We ran r²SCAN+D3(BJ) on BaSrIn4O8 (Pm, #6) and found that its me* is 0.32 m0.